Computed values

rev-vdW-DF2 gives Ti$_{3}$CoS$_{6}$ (R$\bar{3}$) a density of states within about 0.2 eV of the Fermi energy of 0.531 states/eV per atom. r2SCAN meta-GGA predicts that BaMnGe (P4/nmm) has a Ba 5p orbital occupancy per atom of 6.0, a centroid of the occupied Ba 5p PDOS (E$_{F}$ = 0) of -14.05 eV, a Mn 3d orbital occupancy per atom of 5.5, a centroid of the occupied Mn 3d PDOS (E$_{F}$ = 0) of -3.38 eV, a Ge 4s orbital occupancy per atom of 1.7 and a centroid of the occupied Ge 4s PDOS (E$_{F}$ = 0) of -8.22 eV. r²SCAN+rVV10 shifted to the HSE06 gap predicts that HgRuBr$_{2}$F$_{4}$ (C2/m) has a calculated onset–gap separation (E$_{onset}$ − E$_{gap}$) of 0.06 eV, a photon energy at which the direct absorption coefficient reaches 10 μm⁻¹ of 3.14 eV, an α$_{dir}$(589 nm) of 0.00 per μm and an ideal solar cell efficiency for a 0.5 μm thick absorber with direct absorption only of 7.6 %. r2SCAN meta-GGA gives Mg$_{2}$Rh$_{3}$In (Cmmm) an average volume per atom of 15 Å³/atom. r2SCAN meta-GGA gives Li$_{2}$ScInS$_{4}$ (P2/m) an E$_{hull}$ of 38 meV per atom, an E$_{coh}$ per atom of 4.22 eV/atom and a ρ of 3.40 g/cm3. r²SCAN+U predicts that wolframite-type NiMoO4 (P2/c) (at 600 K) has a median mean free path (MFP) of heat-conducting phonons of 9.2 nm, a median group speed of heat-conducting phonon modes of 3.5 km s⁻¹ and a median lifetime of heat-carrying phonons of 2.5 ps. r2SCAN meta-GGA predicts that Zr$_{2}$N (P4$_{2}$/mnm) has a ρ of 6.74 g/cm3, an E$_{coh}$ per atom of 6.77 eV/atom and a Fermi-level density of states of 0.435 per eV per atom. r²SCAN+U gives ZnNiF$_{4}$ (P$\bar{1}$) a B$_{0}$ of 88 GPa. r2SCAN meta-GGA predicts that Sr$_{2}$Ir$_{2}$Ga$_{3}$ (C2/m) has a mean Sr Bader volume of 19.5 Å³, a mean Ir Bader volume of 27.0 Å³ and a mean Ga Bader volume of 18.9 Å³. r²SCAN+rVV10 predicts that NaGaSnP$_{2}$ (P6$_{3}$mc) has a shear modulus of 34 GPa and an elastic modulus (E) of 84 GPa. r²SCAN+rVV10 predicts that RbYTe$_{2}$ (P6$_{3}$/mmc) (at 300 K) has a phonon thermal conductivity (κ$_{ph}$) of 2.7 W/m·K, a monoisotopic lattice thermal conductivity of 2.8 W/m·K, a κ$_{ph}$ with boundary scattering for 100 nm grains of 2.0 W/m·K, a lattice thermal diffusivity of 2.5 mm²/s, a C$_{V}$ per unit volume of 1.10 MJ/(m³ K) and an anharmonic phonon line width in % of frequency (heat-capacity-weighted average) of 1.4. r2SCAN meta-GGA predicts that Ni$_{9}$SnGe$_{2}$ (P4/mmm) has a total spin moment M$_{spin}$ with spin–orbit coupling (SOC) of 0.52 μB per formula unit.